compound; space group; theory; result
RhCu3Pd2; P4/mmm; DFT (PBEsol); cell volume (Z = 1) 77.35 Å³
Hg2CdZn3S6; P1; hybrid DFT (HSE06); "cell volume 272.1 Å³; number of formula units Z 1"
SnHgAgCuS4; I-4; hybrid DFT (HSE06); cell volume (16 atoms) 370.4 Å³
Sn2Rb2O3; R-3m; DFT (PBEsol); "cell volume (hexagonal axes, Z = 3) 486.4 Å³; volume per atom 23.16 Å³"
WZr3N6; Ia-3; r2SCAN+rVV10; cell volume (Z = 8) 992.8 Å³
Nb2Au4Cd3; P-3m1; SOGGA; "cell volume 160.3 Å³; number of formula units Z 1"
RuZr3O; Cmcm; DFT (r2SCAN); cell volume (20 atoms) 335.8 Å³
NaSbTe2; R-3m; r2SCAN+rVV10; "cell volume (hexagonal axes) 373.6 Å³; number of formula units Z 3"
Sc6Al2BO; Fm-3m; DFT (r2SCAN); cell volume (Z = 4) 728.9 Å³
MgNbCo2; P4/mmm; PET-OMat-S (machine-learned potential); cell volume (4 atoms) 57.98 Å³
VRhBa2O6; Fm-3m; PBE0-1/3; "cell volume (Z = 4) 486.0 Å³; volume per atom 12.15 Å³"
In2Cu3Au3; Amm2; PET-OMAD-S (machine-learned potential); "cell volume 257.3 Å³; number of atoms in the cell 16"
nickel(II) sulfide; Fm-3m; BLYP; "cell volume 113.7 Å³; number of atoms in the cell 8; volume per atom 14.22 Å³"
AuPS2; Cm; vdW-DF3-opt1; cell volume (8 atoms) 170.8 Å³
zinc telluride; P63mc; PET-OMat-S (machine-learned potential); "cell volume (Z = 6) 354.5 Å³; volume per atom 29.55 Å³"
Mg3BeSe2Te2; Pmm2; DFT (PBEsol); "cell volume 214.3 Å³; number of formula units Z 1"
antifluorite potassium sulfide; -; DFT (r2SCAN); "cell volume 405.4 Å³; number of formula units Z 4; volume per atom 33.78 Å³"
cubic indium nitride; -; PET-MAD-S 1.6 (machine-learned potential); cell volume (8 atoms) 124.8 Å³
Ir8Nb; I4/mmm; SevenNet-0 (machine-learned potential); "cell volume 267.6 Å³; number of atoms in the cell 18; volume per atom 14.87 Å³"
RePa2; P6/mmm; DFT (PBE); "cell volume 60.60 Å³; number of atoms in the cell 3"
ScLu3S6; R3; DFT (r2SCAN); "cell volume (hexagonal axes) 691.2 Å³; number of formula units Z 3"
Zr4AuGaN2; P-6m2; MS-B86bl; "cell volume 130.3 Å³; number of atoms in the cell 8"
WNbCP; Pmma; PET-MAD-S 1.6 (machine-learned potential); cell volume (Z = 2) 106.2 Å³
Ba3Ti2O7; I4/mmm; rigid-ion Morse (force field); "cell volume (Z = 2) 342.8 Å³; volume per atom 14.28 Å³"
Cu3Ag7; P4mm; PET-OMAD-S (machine-learned potential); "cell volume 150.5 Å³; number of formula units Z 1"
tin monosulfide; P42/mmc; DFT (PBEsol); cell volume (Z = 2) 102.1 Å³
Pt2CoRh; C2/m; DFT (PBEsol); "cell volume (8 atoms) 109.9 Å³; volume per atom 13.74 Å³"
MnLi2F4; Cmmm; DFT (r2SCAN); "cell volume 153.9 Å³; number of atoms in the cell 14"
ordered Mg0.75Cd0.25S; P-43m; r2SCAN+rVV10; "cell volume 184.8 Å³; number of atoms in the cell 8; volume per atom 23.10 Å³"
fluorite-type Ga2Au; -; DFT (PBEsol); "cell volume 225.4 Å³; number of formula units Z 4; volume per atom 18.78 Å³"
PdSm2BaO5; P4/mbm; DFT (r2SCAN); "cell volume 261.9 Å³; number of formula units Z 2"
Cu2Pt3; C2/m; DFT (PBEsol); "cell volume 137.6 Å³; number of formula units Z 2; volume per atom 13.76 Å³"